DFT results

compound, symmetry, functional, field gradient Vzz (Y) [×10²¹ V/m²], field gradient's asymmetry (Y), field gradient Vzz (Pt) [×10²¹ V/m²]
Y4PtIn12, Im-3m, r2SCAN, 4.28, 0.00, 0.00